First-principles data

1. orthorhombic zinc germanium dinitride (Pna2₁), conduction electrons: HSE06 with spin–orbit coupling (PF/τ)_max (300 K) 1.9 ×10¹⁰ W/(m K² s), (PF/τ)_max (600 K) 5.3 ×10¹⁰ W/(m K² s), (PF/τ)_max (900 K) 9.5 ×10¹⁰ W/(m K² s)
2. Ca2ZrTiGe2O10 (P-1), holes: HSE06 with spin–orbit coupling (PF/τ)_max (300 K) 10 ×10¹⁰ W/(m K² s), (PF/τ)_max (600 K) 23 ×10¹⁰ W/(m K² s), (PF/τ)_max (900 K) 29 ×10¹⁰ W/(m K² s)
3. monoclinic Cu₂HgSnTe₂Se₂ (C2), conduction electrons: HSE06 with spin–orbit coupling (PF/τ)_max (300 K) 3.1 ×10¹⁰ W/(m K² s), (PF/τ)_max (600 K) 11 ×10¹⁰ W/(m K² s), (PF/τ)_max (900 K) 21 ×10¹⁰ W/(m K² s)
4. Sr4Ti5Si4O22 (C2/m), electrons: r2SCAN with spin–orbit coupling (PF/τ)_max (300 K) 5.2 ×10¹⁰ W/(m K² s), (PF/τ)_max (600 K) 9.7 ×10¹⁰ W/(m K² s), (PF/τ)_max (900 K) 13 ×10¹⁰ W/(m K² s)
5. ZnBeSe2 (Pna21), electrons: r2SCAN with spin–orbit coupling maximum PF/τ at 300 K with a Seebeck coefficient of at least 100 μV/K in magnitude 20 ×10¹⁰ W/(m K² s)
6. fergusonite LaNbO4 (C2/c), electrons: HSE06 with spin–orbit coupling maximum PF/τ at 300 K with a Seebeck coefficient of at least 100 μV/K in magnitude 14 ×10¹⁰ W/(m K² s)
7. rhombohedral Ba₄ZrO₆ (R-3c), conduction electrons: r2SCAN with spin–orbit coupling (remark: The electrons are so heavy that they may hop rather than move in bands, which the calculation assumes) (PF/τ)_max (300 K) 13 ×10¹⁰ W/(m K² s), (PF/τ)_max (600 K) 18 ×10¹⁰ W/(m K² s), (PF/τ)_max (900 K) 21 ×10¹⁰ W/(m K² s)
8. orthorhombic Mg₂GaPN₄ (Pmn2₁), holes in the valence band: HSE06 with spin–orbit coupling (PF/τ)_max (300 K) 16 ×10¹⁰ W/(m K² s), (PF/τ)_max (600 K) 28 ×10¹⁰ W/(m K² s), (PF/τ)_max (900 K) 36 ×10¹⁰ W/(m K² s)
9. orthorhombic CuRhSnS₄ (Imma), conduction electrons: r2SCAN with spin–orbit coupling (remark: The undoped crystal's own electrons and holes change the coefficient by 10 μV/K or more up to 10¹⁹ per cm³ at 900 K, and the second set's often at heavier doping and lower temperature too. Those values hang on the gap, and on giving electrons and holes the same relaxation time. r2SCAN usually makes a gap too narrow. HSE06 gives these bands a gap of 1.55 eV) (PF/τ)_max (300 K) 16 ×10¹⁰ W/(m K² s), (PF/τ)_max (600 K) 47 ×10¹⁰ W/(m K² s), (PF/τ)_max (900 K) 78 ×10¹⁰ W/(m K² s)
10. orthorhombic SrAl₂(PO₄)₂F₂ (P2₁2₁2₁), conduction electrons: r2SCAN with spin–orbit coupling (PF/τ)_max (300 K) 3.7 ×10¹⁰ W/(m K² s), (PF/τ)_max (600 K) 9.6 ×10¹⁰ W/(m K² s), (PF/τ)_max (900 K) 15 ×10¹⁰ W/(m K² s)
11. β-bismuth orthoniobate, holes in the valence band: r2SCAN with spin–orbit coupling (PF/τ)_max (300 K) 7.4 ×10¹⁰ W/(m K² s), (PF/τ)_max (600 K) 12 ×10¹⁰ W/(m K² s), (PF/τ)_max (900 K) 13 ×10¹⁰ W/(m K² s)
12. trigonal Ca₂MgO₃ (P-3m1), holes in the valence band: HSE06 with spin–orbit coupling maximum PF/τ at 300 K with a Seebeck coefficient of at least 100 μV/K in magnitude 13 ×10¹⁰ W/(m K² s)
13. rhombohedral RbTbS₂ (R-3m), holes in the valence band: HSE06 (PF/τ)_max (300 K) 11 ×10¹⁰ W/(m K² s), (PF/τ)_max (600 K) 24 ×10¹⁰ W/(m K² s), (PF/τ)_max (900 K) 43 ×10¹⁰ W/(m K² s)
14. orthorhombic CuScTiS₄ (Imma), conduction electrons: HSE06 with spin–orbit coupling (PF/τ)_max (300 K) 4.8 ×10¹⁰ W/(m K² s), (PF/τ)_max (600 K) 17 ×10¹⁰ W/(m K² s), (PF/τ)_max (900 K) 32 ×10¹⁰ W/(m K² s)
15. orthorhombic Li₂SnTeO₆ (Pnn2), holes in the valence band: r2SCAN with spin–orbit coupling (PF/τ)_max (300 K) 9.6 ×10¹⁰ W/(m K² s), (PF/τ)_max (600 K) 18 ×10¹⁰ W/(m K² s), (PF/τ)_max (900 K) 20 ×10¹⁰ W/(m K² s)
16. In2SeS (P3m1), electrons: HSE06 with spin–orbit coupling maximum PF/τ at 300 K with a Seebeck coefficient of at least 100 μV/K in magnitude 1.8 ×10¹⁰ W/(m K² s), maximum PF/τ at 600 K with a Seebeck coefficient of at least 100 μV/K in magnitude 20 ×10¹⁰ W/(m K² s)
17. monoclinic C₃H₁₁AlOSi (C2/c), holes in the valence band: HSE06 with spin–orbit coupling (remark: The holes are so heavy that they may hop rather than move in bands, which the calculation assumes) (PF/τ)_max (300 K) 8.8 ×10¹⁰ W/(m K² s), (PF/τ)_max (600 K) 12 ×10¹⁰ W/(m K² s), (PF/τ)_max (900 K) 13 ×10¹⁰ W/(m K² s)
18. rhombohedral rubidium bromate (RbBrO₃) (R3m), conduction electrons: r2SCAN with spin–orbit coupling maximum PF/τ at 300 K with a Seebeck coefficient of at least 100 μV/K in magnitude 4.1 ×10¹⁰ W/(m K² s), maximum PF/τ at 600 K with a Seebeck coefficient of at least 100 μV/K in magnitude 22 ×10¹⁰ W/(m K² s)
19. orthorhombic germanium(II) oxide (GeO) (Pbcm), conduction electrons: r2SCAN with spin–orbit coupling (PF/τ)_max (300 K) 13 ×10¹⁰ W/(m K² s), (PF/τ)_max (600 K) 38 ×10¹⁰ W/(m K² s), (PF/τ)_max (900 K) 70 ×10¹⁰ W/(m K² s)
20. monoclinic Cu₂Al₂TeSe₃ (C2), holes in the valence band: HSE06 with spin–orbit coupling (PF/τ)_max (300 K) 11 ×10¹⁰ W/(m K² s), (PF/τ)_max (600 K) 35 ×10¹⁰ W/(m K² s), (PF/τ)_max (900 K) 56 ×10¹⁰ W/(m K² s)
21. tetragonal zinc selenogallate (ZnGa₂Se₄) (P-42m), holes in the valence band: HSE06 with spin–orbit coupling (PF/τ)_max (300 K) 12 ×10¹⁰ W/(m K² s), (PF/τ)_max (600 K) 42 ×10¹⁰ W/(m K² s), (PF/τ)_max (900 K) 71 ×10¹⁰ W/(m K² s)
22. ZnHfO3 (R-3c), electrons: r2SCAN with spin–orbit coupling (PF/τ)_max (300 K) 2.7 ×10¹⁰ W/(m K² s), (PF/τ)_max (600 K) 7.3 ×10¹⁰ W/(m K² s), (PF/τ)_max (900 K) 13 ×10¹⁰ W/(m K² s)
23. orthorhombic Hg₂CdTe₂Se (Cmc2₁), conduction electrons: r2SCAN with spin–orbit coupling (remark: The undoped crystal's own electrons and holes change the coefficient by 10 μV/K or more up to 10¹⁸ per cm³ at 300 K, up to 10¹⁸ at 600 K and up to 10¹⁹ at 900 K, and the second set's often at heavier doping and lower temperature too. Those values hang on the gap, and on giving electrons and holes the same relaxation time. r2SCAN can close a real gap. HSE06 gives these bands a gap of 0.25 eV) (PF/τ)_max (300 K) 0.49 ×10¹⁰ W/(m K² s), (PF/τ)_max (600 K) 1.8 ×10¹⁰ W/(m K² s), (PF/τ)_max (900 K) 3.6 ×10¹⁰ W/(m K² s)
24. orthorhombic Sr₂SnSe₃ (Immm), holes in the valence band: HSE06 with spin–orbit coupling (PF/τ)_max (300 K) 43 ×10¹⁰ W/(m K² s), (PF/τ)_max (600 K) 74 ×10¹⁰ W/(m K² s), (PF/τ)_max (900 K) 87 ×10¹⁰ W/(m K² s)